Calculations on C<sub>7</sub>H<sub>4</sub>Br<sub>2</sub>O (P2<sub>1</sub>) with vdW-DF3-opt1 yield a cell volume V of 353.3 Å³ and a number of formula units Z of 2.